{"formula": "Cu2FeGeSe4", "sg": "I-42m", "xc": "r²SCAN", "bulk modulus K [GPa]": 68}
{"formula": "Au1 Cu1 In1 Ni1", "sg": "F-43m", "xc": "r²SCAN", "bulk modulus K [GPa]": 149}
{"formula": "Ag1 V1 Zn2", "sg": "P4/mmm", "xc": "GGA-PBEsol", "bulk modulus K [GPa]": 136}
{"formula": "Ag1 Cu1 In1 Y1", "sg": "F-43m", "xc": "PET-MAD-S 1.6 (machine-learned potential)", "bulk modulus K [GPa]": 77}
{"formula": "ordered Hg0.25Zn0.75Te", "sg": "I-42m", "xc": "r²SCAN+rVV10", "bulk modulus K [GPa]": 50}
{"formula": "Ag1 O4 Y2", "sg": "I4/mmm", "xc": "r²SCAN", "bulk modulus K [GPa]": 148}
{"formula": "Au6 Si2 Y1", "sg": "P4/mmm", "xc": "r²SCAN", "bulk modulus K [GPa]": 131}
{"formula": "Co1 Cu2 S4 Si1", "sg": "I-42m", "xc": "r²SCAN", "bulk modulus K [GPa]": 88}